Calculations on orthorhombic TiVSi4 (F222, No. 22) (biaxially strained by +3% in the (001) plane, cell otherwise fixed) with MACE-MPA-0 (machine-learned potential) yield an energy relative to the unstrained cell of 22.04 meV/atom and a mean in-plane stress, positive in tension of 8.167 GPa.

With MACE-MPA-0+D3(BJ) (machine-learned potential), we obtain for rhombohedral Ti3La4O12 (R-3, No. 148) (+3.6% shear deformation between [11-20] and [1-100]) an energy relative to the unstrained cell of 4.267 meV/atom and a shear stress of 3.108 GPa.

Calculations on trigonal Al3Ga3P2Sb4 (P3m1, No. 156) (-1.5% strain applied along the [11-20] axis) with PET-OMat-S (machine-learned potential) yield an energy relative to the unstrained cell of 1.627 meV/atom and a uniaxial stress, positive in tension of -1.257 GPa.

Calculations on tetragonal HgCs2GeSe4 (I-42m, No. 121) (-1.2% strain applied along the [110] axis) with r2SCAN+rVV10+SOC yield an energy relative to the unstrained cell of 0.262 meV/atom and a uniaxial stress, positive in tension of -0.220 GPa.

With DFT (r2SCAN), we obtain for B1 MgO (+1.5% strain applied along the [111] axis) an energy relative to the unstrained cell of 2.209 meV/atom and a uniaxial stress, positive in tension of 5.450 GPa.

With DFT (r2SCAN), we obtain for tetragonal CdPb4Te5 (I4/mmm, No. 139) (biaxially strained by +2% in the (001) plane, cell otherwise fixed) an energy relative to the unstrained cell of 8.377 meV/atom and a mean in-plane stress, positive in tension of 1.930 GPa.

With DFT (r2SCAN), we obtain for orthorhombic AlAgTe2 (Pmn21, No. 31) (biaxially strained by +1.6% in the (100) plane, cell otherwise fixed) an energy relative to the unstrained cell of 4.647 meV/atom and a mean in-plane stress, positive in tension of 1.443 GPa.

With PET-OMat-S (machine-learned potential), we obtain for orthorhombic Ir2TiWO8 (Cmm2, No. 35) ((100) in-plane biaxial strain of -1%) an energy relative to the unstrained cell of 3.887 meV/atom and a mean in-plane stress, positive in tension of -5.623 GPa.

With DFT (PBEsol), we obtain for zinc-blende CdTe (F-43m, No. 216) (+3% shear deformation between [001] and [110]) an energy relative to the unstrained cell of 1.903 meV/atom and a shear stress of 0.595 GPa.

With SevenNet-l3i5 (machine-learned potential), we obtain for orthorhombic Ba4SeTe3 (Pmmm, No. 47) (biaxially strained by -2.4% in the (001) plane, cell otherwise fixed) an energy relative to the unstrained cell of 9.737 meV/atom and a mean in-plane stress, positive in tension of -1.669 GPa.

Calculations on BiAgCs2Br6 double perovskite ((001) in-plane biaxial strain of +2.4%) with PET-OMat-S (machine-learned potential) yield an energy relative to the unstrained cell of 3.216 meV/atom and a mean in-plane stress, positive in tension of 0.537 GPa.

Calculations on MgMoN2 (P63/mmc) (+2% uniaxial strain along [0001], other dimensions held) with DFT (PBEsol) yield an energy relative to the unstrained cell of 5.772 meV/atom and a uniaxial stress, positive in tension of 10.18 GPa.

With DFT (PBEsol), we obtain for monoclinic Sn3Pb7 (C2/m, No. 12) (biaxially strained by +2% in the (001) plane, cell otherwise fixed) (remark: doubtful) an energy relative to the unstrained cell of 8.210 meV/atom.

Calculations on monoclinic CdZnHgSe3 (Cc, No. 9) (-1% strain applied along the [010] axis) with Stillinger-Weber (force field) yield an energy relative to the unstrained cell of 0.531 meV/atom and a uniaxial stress, positive in tension of -0.653 GPa.

With MACE-MPA-0 (machine-learned potential), we obtain for V2MoAl (P42/mmc) (-1.5% uniaxial strain along [110], other dimensions held) an energy relative to the unstrained cell of 2.562 meV/atom and a uniaxial stress, positive in tension of -3.846 GPa.

With PET-OMat-S (machine-learned potential), we obtain for GeSi3 (Cc) (-1.5% uniaxial strain along [100]) an energy relative to the unstrained cell of 1.543 meV/atom and a uniaxial stress, positive in tension of -1.755 GPa.